Calculated properties

According to DFT-r2SCAN, NaSrP [P-62m] has a powder SHG coefficient of 11.9 pm/V, a d_max for E(2ω) ∥ E(ω) of 17.3 pm/V and a nonlinear optical Miller delta δM of 0.064 pm/V.